Formula  Space group  Case  Theory  Result
CdAg  Pm-3m  on the lattice of MgAg  LDA  elastic stiffness coefficient c44 72.24 GPa; Poisson's ratio from the Hill-averaged bulk and shear moduli 0.411
TiZr2N3  I4/mmm  -  PET-OMAD-S (machine-learned potential)  elastic stiffness coefficient c44 106.2 GPa; Poisson's ratio from the Hill-averaged bulk and shear moduli 0.257; longitudinal acoustic velocity (polycrystalline average) 7.867 km/s; polycrystalline transverse sound velocity 4.499 km/s; elastic Debye temperature θ_D 668.0 K